crystal & symmetry & theory & average Nb-site bond length (6 nearest neighbors) [Å] \\
\hline
CdNb$_2$Cl$_6$ & C2/m, #12 & rVV10 & 2.559 \\